Within GGA-PBEsol, W₂TaB₄ (Immm) is found to have a unit-cell volume of 136.4 Å³, a number of atoms in the cell of 14 and a volume per atom of 9.744 Å³. Within r²SCAN, SnAlPd₂ (P2₁/c) is found to have a unit-cell volume (16 atoms) of 277.7 Å³. InGa2Al3As2P4 (P1) was studied in GGA-PBEsol, where its unit-cell volume (Z = 1) equals 262.1 Å³ and its volume per atom equals 21.84 Å³. Within PET-OMat-S (machine-learned potential), KLiSnN2 (P-4m2) is found to have a unit-cell volume of 88.10 Å³ and a number of atoms in the cell of 5. Bi₅SnMn₂La (P4/nmm) was studied in r2SCAN+rVV10, where its unit-cell volume (18 atoms) equals 516.1 Å³ and its volume per atom equals 28.67 Å³. ErFeAl (Amm2) was studied in r²SCAN, where its unit-cell volume equals 429.8 Å³ and its number of formula units Z equals 8. Within GGA-PBE, BaAsBr (Pnma) is found to have a unit-cell volume of 381.2 Å³ and a number of atoms in the cell of 12. C14H14N4Se6 (P-1) was studied in rVV10, where its unit-cell volume (38 atoms) equals 438.2 Å³ and its volume per atom equals 11.53 Å³. PbNi₄CoLu (Pnma) was studied in GGA-PBE, where its unit-cell volume (Z = 4) equals 406.0 Å³. Be₂Nb₃B₂ (Immm) was studied in r²SCAN, where its unit-cell volume (14 atoms) equals 159.0 Å³. InSiP (R3m) was studied in PET-MAD-S 1.6 (machine-learned potential), where its unit-cell volume (hexagonal axes) equals 427.2 Å³, its number of atoms in the cell equals 18 and its volume per atom equals 23.73 Å³. Within PBE+D3(BJ), W2S3Te (Imm2) is found to have a unit-cell volume of 464.3 Å³ and a number of atoms in the cell of 24. CaPdAlSi2 (I-4m2) was studied in MACE-MPA-0 (machine-learned potential), where its unit-cell volume (10 atoms) equals 176.0 Å³. 4H-SnSe₂ (P6₃mc) was studied in BEEF-vdW, where its unit-cell volume (Z = 2) equals 178.3 Å³ and its volume per atom equals 29.72 Å³. Within r²SCAN, Al₂PbO₄ (Ama2) is found to have a unit-cell volume (Z = 4) of 398.4 Å³. Ni₂TaTe₂Se (P2₁/m) was studied in r2SCAN+rVV10, where its unit-cell volume (12 atoms) equals 259.4 Å³ and its volume per atom equals 21.62 Å³. FeCo2Te4 (C2/m) was studied in GGA-PBE, where its unit-cell volume (14 atoms) equals 277.9 Å³. Within LDA, NbZrC₂ (P4/mmm) is found to have a unit-cell volume of 46.57 Å³, a number of formula units Z of 1 and a volume per atom of 11.64 Å³. Within r2SCAN+D3(BJ)-ATM, C₂₂H₃₂S₄ (P-1) is found to have a unit-cell volume (58 atoms) of 517.0 Å³ and a volume per atom of 8.913 Å³. Within r²SCAN, Cs₂TeCl₄Br₂ (I4/mmm) is found to have a unit-cell volume of 621.6 Å³, a number of atoms in the cell of 18 and a volume per atom of 34.53 Å³. Within GGA-PBE, CaCu5-type Co₅Y is found to have a unit-cell volume (6 atoms) of 82.44 Å³ and a volume per atom of 13.74 Å³. Within r2SCAN+SOC, In3GaN3Sb (Pmm2) is found to have a unit-cell volume of 142.0 Å³ and a number of formula units Z of 1. Within PET-MAD-S 1.6 (machine-learned potential), RbKInF5 (Pmmm) is found to have a unit-cell volume of 160.7 Å³, a number of formula units Z of 1 and a volume per atom of 20.08 Å³. PtZr₆Sb₂ (P-62m) was studied in SevenNet-l3i5 (machine-learned potential), where its unit-cell volume equals 200.4 Å³, its number of formula units Z equals 1 and its volume per atom equals 22.26 Å³.